First-principles data

| Formula | Space group | System | Functional | Result |
|---|---|---|---|---|
| trigonal HgGeSe | No. 156 | - | r2SCAN+rVV10 | mean atomic volume 27.3 Å^3/atom |
| La0.375Y0.625VO4 | I41/amd | random alloy | HSE | energy gap E_g from the VBM to the CB valley at k ≈ (0, 0, 0.19) 4.65 eV |
| hexagonal Ni₃Cu₄Ge₂ | No. 189 | - | r²SCAN | absorption cross section per particle volume (C_abs/V) for a small sphere immersed in water, 400 to 700 nm 20 μm²/μm³; absorption cross section per particle volume (C_abs/V) for a small sphere immersed in water, 700 to 1350 nm 4.2 μm²/μm³ |
| rhombohedral MgLa₂MnO₆ | No. 148 | - | vdW-DF-cx | max. atomic spin moment m_s 2.540 μ_B |
| monoclinic NbON | No. 12 | - | r2SCAN shifted to the HSE06 gap | refractive index along c* at a wavelength of 589 nm 2.71; n_b(589 nm) 2.88; refractive index along the a axis at 589 nm 3.12 |
| trigonal InRhTeO₆ | No. 163 | - | r2SCAN + SOC | r²SCAN energy gap with spin-orbit interaction 1.11 eV |
| FeI2 | C2/m | - | r2SCAN+U+rVV10 | second-order elastic constant C44 6.4 GPa; second-order elastic constant C55 6.0 GPa; second-order elastic constant C66 16.8 GPa; second-order elastic constant C15 1.8 GPa; second-order elastic constant C25 -1.3 GPa; second-order elastic constant C35 0.0 GPa |
| tetragonal Bi₄Cu₄O₄S₅ | No. 139 | - | r2SCAN+rVV10 | surface energy of the most stable facet and termination 0.23 J m⁻²; work function of the most stable termination of the lowest-energy surface 6.34 eV |